Computed values

crystal	symmetry	system	method	result
aluminum hafnium vanadium nitride Al2HfVN4	R3m	-	PBEsol+DMFT	electronic specific-heat coefficient γ 6.256 mJ/(mol K²)
YFe5Al intermetallic	Pnma	-	r²SCAN	hull distance 72 meV/atom; atomization energy per atom 4.50 eV per atom; electronic DOS g(EF) 0.52 per eV per atom; bare Sommerfeld coefficient 8.54 mJ/(mol K²); volumetric mass density 6.39 g/cm^3
chromium gallium carbide Cr3GaC2	P63/mmc	uniaxial [11-20] strain of -0.5%	PBEsol+DMFT	electronic specific-heat coefficient γ 22.170 mJ/(mol K²)
strontium aluminum oxide Sr6Al7O16	I-43d	-	r²SCAN	isochoric molar heat capacity at 50 K 84 J/(mol K); isochoric molar heat capacity at 100 K 226 J/(mol K); isochoric molar heat capacity at 200 K 426 J/(mol K); isochoric molar heat capacity at 298 K 534 J/(mol K); isochoric molar heat capacity at 600 K 658 J/(mol K); isochoric molar heat capacity at 1000 K 699 J/(mol K)